DFT results

CaRh3Si2 in P6/mmm by r²SCAN => states at the Fermi level per eV per atom of its element (Ca 3d) 0.14, states at the Fermi level per eV per atom of its element (Rh 4d) 0.34, states at the Fermi level per eV per atom of its element (Si 3p) 0.26
(010) C14H28Cu2O20 surface in P-1, top layer HO (out of H2O), then H (out of H2O) and H by r2SCAN+rVV10 => outer atoms move out from slab middle (H) 0.34 Å, outer atoms move out from slab middle (O) -0.40 Å